Computed values

| compound | space group | method | result |
|---|---|---|---|
| TlLa2AgS4 | Cmcm, no. 63 | r2SCAN+rVV10 | average Bader volume of Tl 30.8 Å^3; average Bader volume of Ag 19.9 Å^3; average Bader volume of La 21.1 Å^3; average Bader volume of S 30.0 Å^3 |
| NaNbN2 | R-3m | r2SCAN | average Bader volume of Na 7.9 Å^3; average Bader volume of Nb 9.8 Å^3; average Bader volume of N 14.9 Å^3 |
| Sr3Sn2Ge2 | Immm, no. 71 | r2SCAN | average Bader volume of Sr 21.9 Å^3; average Bader volume of Sn 43.4 Å^3; average Bader volume of Ge 31.5 Å^3 |
| Li10AuN3 | P-6m2, no. 187 | r2SCAN | average Bader volume of Li 3.6 Å^3; average Bader volume of Au 46.1 Å^3; average Bader volume of N 31.4 Å^3 |
| Ca2MnSbO6 | P21/m | r2SCAN+U | average Bader volume of Ca 11.4 Å^3; average Bader volume of Mn 8.1 Å^3; average Bader volume of Sb 8.7 Å^3; average Bader volume of O 13.0 Å^3 |
| SrPtGaAl2 | I4mm, no. 107 | r2SCAN | average Bader volume of Sr 18.2 Å^3; average Bader volume of Pt 35.4 Å^3; average Bader volume of Ga 26.7 Å^3; average Bader volume of Al 10.6 Å^3 |
| Sr2Pd2Bi | Immm, no. 71 | r2SCAN+rVV10 | average Bader volume of Sr 19.6 Å^3; average Bader volume of Pd 26.9 Å^3; average Bader volume of Bi 35.7 Å^3 |
| CaSn2Sb2 | Cmcm, no. 63 | r2SCAN+rVV10 | average Bader volume of Ca 14.8 Å^3; average Bader volume of Sn 27.6 Å^3; average Bader volume of Sb 35.1 Å^3 |
| UPu2S4 | Pbam, no. 55 | r2SCAN | average Bader volume of U 20.6 Å^3; average Bader volume of Pu 22.1 Å^3; average Bader volume of S 26.8 Å^3 |
| CoMnCr2Se6 | R3 | r2SCAN | average Bader volume of Co 10.8 Å^3; average Bader volume of Mn 11.0 Å^3; average Bader volume of Cr 10.8 Å^3; average Bader volume of Se 25.1 Å^3 |
| Yb2In | Pnma, no. 62 | r2SCAN | average Bader volume of Yb 21.4 Å^3; average Bader volume of In 44.4 Å^3 |
| MgZrFe4 | F-43m, no. 216 | r2SCAN | average Bader volume of Mg 5.7 Å^3; average Bader volume of Zr 15.3 Å^3; average Bader volume of Fe 16.4 Å^3 |
| Ag13Ga5 | Pm, no. 6 | r2SCAN | average Bader volume of Ag 17.5 Å^3; average Bader volume of Ga 15.2 Å^3 |
| C10H12N4OS | P-1 | r2SCAN+rVV10 | average Bader volume of C 9.3 Å^3; average Bader volume of H 5.5 Å^3; average Bader volume of O 13.7 Å^3; average Bader volume of N 13.0 Å^3; average Bader volume of S 29.7 Å^3 |
| NiAuO2 | P63/mmc, no. 194 | r2SCAN+U | average Bader volume of Ni 7.9 Å^3; average Bader volume of Au 17.9 Å^3; average Bader volume of O 10.2 Å^3 |
| YSc5Ni4 | P4/mmm | r2SCAN | average Bader volume of Y 29.7 Å^3; average Bader volume of Sc 12.9 Å^3; average Bader volume of Ni 21.8 Å^3 |
| Gd2B5 | P21/c | r2SCAN | average Bader volume of Gd 18.6 Å^3; average Bader volume of B 10.5 Å^3 |
| AgBS2 | R3c, no. 161 | r2SCAN | average Bader volume of Ag 24.7 Å^3; average Bader volume of B 4.2 Å^3; average Bader volume of S 28.0 Å^3 |
| Ta3Nb3Ir2 | R32 | r2SCAN | average Bader volume of Ta 15.2 Å^3; average Bader volume of Nb 14.5 Å^3; average Bader volume of Ir 23.5 Å^3 |
| Nb2Si | I4/mcm | r2SCAN | average Bader volume of Nb 16.1 Å^3; average Bader volume of Si 16.6 Å^3 |
| Tl3OsF8 | P63mc, no. 186 | r2SCAN | average Bader volume of Tl 28.5 Å^3; average Bader volume of Os 10.5 Å^3; average Bader volume of F 14.8 Å^3 |
| CaRuAs2 | P4/nmm, no. 129 | r2SCAN | average Bader volume of Ca 13.7 Å^3; average Bader volume of Ru 17.7 Å^3; average Bader volume of As 25.1 Å^3 |
| SrAsS3 | P21/c, no. 14 | r2SCAN+rVV10 | average Bader volume of Sr 19.1 Å^3; average Bader volume of As 15.0 Å^3; average Bader volume of S 30.2 Å^3 |
| K2GaAsI6 | R3, no. 146 | r2SCAN+rVV10 | average Bader volume of K 25.3 Å^3; average Bader volume of Ga 19.9 Å^3; average Bader volume of As 18.9 Å^3; average Bader volume of I 49.9 Å^3 |